At the HSE06 level, NbOCl3·H2O [P21/c] shows a theoretical least direct gap of 4.19 eV.
At the r2SCAN level, the sodium manganese phosphide NaMnP [P4/nmm] shows a theoretical least direct gap of 1.34 eV.